Calculated properties

ZrPo (P6₃/mmc, #194) by GGA-PBEsol -> unit cell volume (4 atoms) 101.7 Å³, volume per atom 25.42 Å³
InIrLa₂ (P4/mmm, #123) by r²SCAN -> unit cell volume 108.8 Å³, number of formula units Z 1, volume per atom 27.20 Å³
BeSr₂Sb₂ (Pmmn, #59) by r2SCAN+rVV10 -> unit cell volume (10 atoms) 301.8 Å³, volume per atom 30.18 Å³
strontium thiogallate (Fddd, #70) by HSEsol -> unit cell volume (224 atoms) 5134 Å³
Hf3Cd2B4 (P-3m1) by r2SCAN+rVV10 -> unit cell volume 122.3 Å³, number of formula units Z 1
ordered Sn₀.₅Ge₀.₅S₀.₂₅Te₀.₇₅ (Pm, #6) by rVV10 -> unit cell volume (8 atoms) 242.6 Å³, volume per atom 30.32 Å³
Al₂GaAs₃ (P3m1, #156) by LAK -> unit cell volume 141.9 Å³, number of formula units Z 1
GaP₃ (R3̄m, #166) by optPBE-vdW -> unit cell volume (hexagonal axes) 447.7 Å³, number of atoms in the cell 24